DFT results

Compound & Space group & Theory & Average linear CTE at room temperature [ppm/K] & Gruneisen gamma at room temperature & Constant-pressure heat capacity (Cp) at room temperature [J/(mol K)] & Entropy S at T = 298.15 K [J/(mol K)] \\
\hline
Zn4SO3 & P-43m, #215 & PET-OMAD-S (machine-learned potential) & 4.689 & 0.648 & 168.48 & 198.32 \\
ordered Ta0.5Nb0.5C & P4/mmm, #123 & PET-OMAD-S (machine-learned potential) & 6.860 & 2.122 & 37.70 & 43.46 \\